Simulation summary

Au10SrGe2 [Fmmm]; DFT (r2SCAN); density of states at the Fermi energy including spin-orbit interaction 0.34 per eV per atom